Calculated properties

[r2SCAN] Ba3SrSn4O12 (Pmmm): cell volume per atom = 13.9 Å³ per atom
[r2SCAN] BaCaAg17 (R3m, #160): Ba 5d projected DOS at the Fermi level (states/eV per Ba atom) = 0.46, Ca 3d projected DOS at the Fermi level (states/eV per Ca atom) = 0.29, Ag 4d projected DOS at the Fermi level (states/eV per Ag atom) = 0.031
[r2SCAN] ScZrRu2 (Fm-3m): cell volume per atom = 16.8 Å³ per atom
[PBEsol] FeGaAl (P4_2/mmc, #131) (remark: not the ground state): transverse elastic wave velocity in the polycrystal = 3.456 km/s, Debye characteristic temperature from elastic data = 464.3 K
[r2SCAN+U] jarosite-type NaV3(SO4)2(OH)6: magnitude of CQ(V) = 7.12 MHz, V NQR frequency ν_NQR (highest line) = 1.47 MHz, H-site Vzz = 3.70 ×10²¹ V/m², asymmetry parameter of the electric field gradient at H = 0.06, magnitude of CQ(H) = 0.255 MHz, H NQR frequency ν_NQR (highest line) = 0.195 MHz
[r2SCAN+rVV10] Y2NiSb4 (P-4m2, #115): Y 4d projected DOS at the Fermi level (states/eV per Y atom) = 0.39, Ni 3d projected DOS at the Fermi level (states/eV per Ni atom) = 0.57, Sb 5s projected DOS at the Fermi level (states/eV per Sb atom) = 0.022, Sb 5p projected DOS at the Fermi level (states/eV per Sb atom) = 0.33
[r2SCAN+U] hexagonal lithium manganese borate, evaluated at temperature T = 600 K: κ-weighted median phonon group velocity for transport along the most conductive direction = 3.6 km/s, median lifetime of the phonons responsible for heat conduction along the easiest heat-flow direction = 2.0 ps
[r2SCAN] La4Si2O7S3 (I4_1/amd, #141): Si-site Vzz = -2.58 ×10²¹ V/m², asymmetry parameter of the electric field gradient at Si = 0.90
[r2SCAN + SOC] SrCaSn2O6 (Pmn2_1, #31), electrons: Seebeck coefficient S at room temperature and doping concentration 1e+18 cm⁻³ = -374 μV/K, Seebeck coefficient S at room temperature and doping concentration 1e+19 cm⁻³ = -186 μV/K, Seebeck coefficient S at room temperature and doping concentration 1e+20 cm⁻³ = -55 μV/K
[r2SCAN] SrCaAgAs (F-43m, #216): lowest zone-center optical phonon frequency (negative if imaginary) = 76.12 cm-1
[r2SCAN+rVV10] Er3Au3Sb4 (I-43d, #220): crystal density = 11.20 g/cm3, energy relative to competing phases = -53 meV/atom
[r2SCAN] LiRh3Cd4 (I4/mmm, #139): electronic density of states at the Fermi level N(EF) = 0.33 per eV per atom
[r2SCAN] Cs2K2Au2O (C2/m, #12): magnitude of CQ(K) = 7.84 MHz, K NQR frequency ν_NQR (highest line) = 3.92 MHz, O-site Vzz = -0.162 ×10²¹ V/m², magnitude of CQ(O) = 0.100 MHz, O NQR frequency ν_NQR (highest line) = 0.030 MHz
[r2SCAN] La5Zn2Ge (I4/mcm, #140): cell volume per atom = 29.4 Å³ per atom
[r2SCAN] (100) PtCu2Zn surface (P4/mmm, #123), terminated by half a plane of CuZn, with PtCu beneath: isotropic surface stress f (tensile positive) = 1.3 N/m
[r2SCAN] Sr2RhCu3As4 (P-4m2): unscreened free-carrier plasma energy ħω_p = 3.77 eV, smallest principal value of unscreened ħω_p = 2.24 eV, lowest plasmon energy = 14.81 eV, localized surface plasmon resonance quality factor −ε1/ε2 at 633 nm = 0.41, solar absorptivity of the opaque material = 42 %, T_lum (film thickness 10 nm) = 50 %
[r2SCAN] La2InGe (Amm2, #38): compression modulus = 58 GPa
[r2SCAN] (110) Ti5Te4 surface (I4/m, #87): work function Φ = 4.00 eV
[r2SCAN] SCBO (I-42m, #121): rms displacement of Sr along c at 298 K = 0.099 Å, rms displacement of Sr perpendicular to c at 298 K = 0.092 Å, rms displacement of Cu along c at 298 K = 0.154 Å, rms displacement of Cu perpendicular to c at 298 K = 0.071 Å, rms displacement of B along c at 298 K = 0.128 Å, rms displacement of B perpendicular to c at 298 K = 0.073 Å
[r2SCAN, harmonic] Bi6NbO12 (R-3, #148): lowest Γ-point optical phonon frequency (r2SCAN, negative if imaginary) = 67 cm-1, highest q = 0 phonon frequency from the analytic part of the r2SCAN dynamical matrix = 743 cm-1, DFT (r2SCAN) frequency of the lowest-lying period-doubling lattice mode (imaginary taken as negative) = -27 cm-1, largest imaginary phonon frequency (r2SCAN, given as negative, 0 if none) = -27 cm-1, phonon cutoff frequency from r2SCAN = 743 cm-1
[HSE06] wurtzite GaN (P63mc), interstitial F next to interstitial H (remark: F_i–H_i(+2) can rearrange into a lower defect; F_i–H_i can rearrange into a lower defect; shallow levels aren't counted): most positive stable charge state = 2 e
[r2SCAN+U+rVV10] InCrBr6 (C2, #5): ΔE_hull = 7 meV/atom, crystal density = 4.64 g/cm3
[r2SCAN with HSE06 band edges] RuPSe (P2_1/c, #14), Br_Se, at the chemical potential limit most favorable to the defect: midgap formation energy = 1.81 eV
[r2SCAN] potassium aurate (Cmcm, #63): lowest zone-center optical phonon frequency (negative if imaginary) = 80.83 cm-1, average lattice thermal conductivity at room temperature = 5.636 W/m-K, lattice thermal conductivity (κxx + κyy + κzz)/3 at room temperature with one isotope per element = 5.650 W/m-K
[MACE-MPA-0 (machine-learned potential)] Fe2Rh5Cu (I4/mmm, #139): compression modulus = 211 GPa
[BEEF-vdW] In3GaAl3N7 (R3m, #160), neutral V_Al (site 2 of 3), supercell of 42 atoms (remark: doubtful: the moment doesn't fit the electron count, so bands are partly filled on this k-mesh): net spin magnetization integrated over the cell = 2.773 Bohr magnetons, largest on-site spin moment = 0.503 Bohr magnetons
[r2SCAN] Y5Ge3 (P63/mcm), Cr substituting for Ge, 1 in 12 (remark: doubtful): net spin magnetization integrated over the cell = 3.708 Bohr magnetons
[PBEsol+DMFT] Li14Mn2O9 (P-3, #147), (0001)-plane biaxial strain: +3%: maximum long-time d-shell magnetic moment in the paramagnetic phase = 4.770 Bohr magnetons, largest equal-time local magnetic moment of any d shell = 4.794 Bohr magnetons
[r2SCAN with HSE06 band edges] alpha-dibismuth trimolybdenum dodecaoxide, V_O, crystallographic site 4e, x/a = 0.3, y/b = 0.03, z/c = 0.91 (remark: further charges may be stable): unpaired-electron count n_unp at a net charge of +2 = 0.00, unpaired-electron count n_unp at a net charge of +1 = 1
[HSE06] Cu2ZnCdGa2S6 (P1), -2.4% biaxial strain in the (001) plane: calculated bandgap energy = 1.68 eV
[LDA] Ta3Nb3As3Sb2P (C2, #5): calculated bandgap energy = 0.00 eV
[r2SCAN] CsPaH2F8 (P-3, #147): average Bader charge of Cs = 0.95 e, average Bader charge of Pa = 3.27 e, average Bader charge of H = 0.76 e, average Bader charge of F = -0.72 e